We ran r2SCAN+rVV10 on K₃Np₂PuSe₆ (space group C2/m, no. 12) and found that its effective density of valence states at 300 K is 2.9e+20 per cm³, its distance to the next valence band of its spin is 0.04 eV and its distance to the valence top of the other spin is 1.59 eV.

When FeNi14Ru (space group Amm2) is calculated with DFT (r2SCAN), the magnetisation is 0.97 T and the spin polarisation at Fermi level is -68 %.

We ran r2SCAN+rVV10 on Ba₆TeS₅ (space group C2/m, no. 12) (at 300 K) and found that its median free path (heat carriers) is 64 nm, its median speed (heat carriers) is 1.9 km/s and its median lifetime (heat carriers) is 29 ps.

We ran hybrid DFT (HSE06) on LiNbO3-type ZnGeO3 (space group R3c) (at 1.5 GPa) and found that its computed smallest direct gap is 3.781 eV and its hole mass (harmonic mean over directions) is 2.753 m_e.